Simulation summary

itsiite (Ba2CaSi4B2O14) by r²SCAN (remark: signs depend on the cell's orientation) => electronic part of the linear electro-optic coefficient r41 0.37 pm/V, electronic part of the linear electro-optic coefficient r63 0.37 pm/V
CdS (P63mc) by r2SCAN and r2SCAN+rVV10 (remark: signs depend on the cell's orientation) => electronic part of the linear electro-optic coefficient r33 -2.06 pm/V, electronic part of the linear electro-optic coefficient r13 1.08 pm/V, electronic part of the linear electro-optic coefficient r51 1.08 pm/V
BaAl(BO3)F2 (P-62c, no. 190) by r²SCAN (remark: signs depend on the cell's orientation) => electronic part of the linear electro-optic coefficient r11 -0.55 pm/V
half-Heusler ScPdSb (F-43m, no. 216) by r²SCAN (remark: signs depend on the cell's orientation) => electronic part of the linear electro-optic coefficient r41 3.29 pm/V